(001)-oriented NdNi2In surface (space group #51) by RPA, on RPBE's structures → adsorption energy of OH in the random phase approximation -1.38 eV